Simulation summary

formula & space group & method & remark & formation energy [eV per atom] \\
\hline
orthorhombic SrAg$_5$Al$_7$ & Imm2, orthorhombic & vdW-DF-cx & doubtful: it includes the strain energy of another functional's geometry & -0.18 \\